formula & symmetry & case & functional & remark & result \\
\hline
Ag3Ge5P6 & I-43m & temperature: 900, bands: hse06, carriers: electrons, doping: 19 & AMSET without the carriers' screening of phonons (r2SCAN's bands fitted to HSE06's, with spin-orbit coupling) & - & n-type carrier mobility at 900 K computed with AMSET 222 cm2/V·s; AMSET-calculated n-type mobility at 900 K along the axis with the second-highest mobility 222 cm2/V·s; Fröhlich scattering fraction for electrons in the impurity-free crystal at 900 K 95 %; 1/τ_POP (electrons, pure crystal, 900 K) 25.6 per ps; AMSET carrier mobility at an n-type doping level of 10¹⁹ cm⁻³ and T = 900 K 166 cm2/V·s; electrical conductivity at an electron concentration of 10¹⁹ cm⁻³ and 900 K (AMSET) 267 S/cm \\
monoclinic gallium(III) oxide & - & C_O defect & hybrid DFT (HSE06) & C_O(+5) may not be converged & total magnetic moment in charge state +5 1 Bohr magnetons \\
Cu2Ga2STe3 & C2 & (001)-plane biaxial strain: +2%, cell clamped out of plane & hybrid DFT (HSE06) & - & lowest Γ-point phonon frequency excluding acoustic modes (imaginary reported as negative) 63.19 1/cm \\
intermetallic La6RuPdPt2 & R3 & - & DFT (r2SCAN) & - & average net Bader charge per La atom 1.17 e; average net Bader charge per Ru atom -1.81 e; average net Bader charge per Pd atom -1.49 e; average net Bader charge per Pt atom -1.85 e \\